Computed values

L12 AgPt3 [Pm-3m], point defect Mo_Pt, 1-in-24 replacement by MACE-MPA-0 (machine-learned potential) => energy of substitution -0.54 eV
L12 Ni3Pt [Pm-3m], point defect Pd_Ni, 1-in-24 replacement by HSE06 (remark: doubtful: the cell isn't fully relaxed) => energy of substitution -2.17 eV
Ti3O4 [I4/mmm], S substituting for O (4-fold site), 1 in 20 by HSE06 => energy of substitution 4.06 eV
cubic Mg2Si, point defect Sb_Si, 1-in-16 replacement by PBEsol (remark: doubtful) => energy of substitution -0.54 eV
gamma-Ti3O5 [C2/c], point defect Pt_Ti (site 2 of 2), 1-in-12 replacement by HSE06 (remark: doubtful: it includes the strain energy of another functional's geometry) => energy of substitution 5.75 eV
InTi3N [Pm-3m], point defect Rh_Ti, 1-in-24 replacement by optB88-vdW (remark: doubtful: it includes the strain energy of another functional's geometry) => energy of substitution 1.09 eV
D0c AlPt3, point defect Pb_Al, 1-in-8 replacement by PET-OMat-S (machine-learned potential) => energy of substitution 2.75 eV
A15 Mo3Si [Pm-3n], Re substituting for Si, 1 in 8 by PET-MAD-S 1.6 (machine-learned potential) => energy of substitution 1.58 eV
Si8C7Ge [F-43m], point defect B_C (site 2 of 2), 1-in-28 replacement by MACE-MPA-0 (machine-learned potential) => energy of substitution 0.42 eV
Al3MoW2N6 [P3m1], point defect Ru_Mo, 1-in-4 replacement by r2SCAN => energy of substitution 0.63 eV
Ga6Rh4Y [P-6m2], point defect Co_Rh (10-fold site), 1-in-12 replacement by r²SCAN+rVV10 (remark: doubtful: it includes the strain energy of another functional's geometry) => energy of substitution 1.28 eV
AlGa5P6 [Pmm2], point defect N_P (site 1 of 4), 1-in-12 replacement by PBEsol => energy of substitution 0.08 eV